Simulation summary

| Crystal | Symmetry | System | Method | Result |
|---|---|---|---|---|
| In₂SnSe (110) surface | No. 122 | terminated by In₂SnSe over In₂SnSe | r²SCAN+rVV10 | outward displacement of the outermost In atoms relative to the slab centre -0.56 Å; outward displacement of the outermost Sn atoms relative to the slab centre 0.65 Å; outward displacement of the outermost Se atoms relative to the slab centre -0.10 Å |
| Ti₃AuAl₂ (010) surface | No. 65 | terminated by Ti over Al | r2SCAN | outward displacement of the outermost Ti atoms relative to the slab centre -0.05 Å |
| RuAl₂ (001) surface | No. 139 | terminated by Al over Ru | r2SCAN | outward displacement of the outermost Al atoms relative to the slab centre -0.07 Å |
| CoN | F-43m | (110) surface, ending in CoN over CoN | r2SCAN | outward displacement of the outermost N atoms relative to the slab centre 0.01 Å; outward displacement of the outermost Co atoms relative to the slab centre -0.23 Å |
| Po | Pm-3m | (110) surface, ending in half a plane of Po over Po | r²SCAN+rVV10 | outward displacement of the outermost Po atoms relative to the slab centre -0.31 Å |
| Sr₂GaSbO₆ (100) surface | No. 87 | terminated by 2 O over Sr₂GaSbO₂ | r2SCAN | outward displacement of the outermost O atoms relative to the slab centre -0.09 Å |
| RbMnF₄·H₂O (10-1) surface | No. 15 | terminated by H over HO | r²SCAN+U | outward displacement of the outermost H atoms relative to the slab centre -0.10 Å |
| Pt5AlP | P4/mmm | (101) surface, ending in half a plane of Pt over Pt and Pt | r2SCAN | outward displacement of the outermost Pt atoms relative to the slab centre -0.21 Å |